Calculated properties

Formula  Space group  System  Functional  V/N [A^3/atom]
ZrF2  R3m, rhombohedral  -  LDA  13
Ba4O3  P-43m, cubic  under biaxial strain of +3.6% in the (111) plane  r2SCAN+D3(BJ)  32